Computed values

orthorhombic AuSr₅As₂O (space group Cmc2₁, No. 36); r2SCAN+rVV10; saturation magnetization 0.019 T; spin polarisation P(EF) 23 %
tetragonal AgPd₅S (space group P4/mmm, No. 123); r2SCAN; absorptive part of the interband relative permittivity at 3 eV 13; absorptive part of the interband relative permittivity at 5 eV 5.2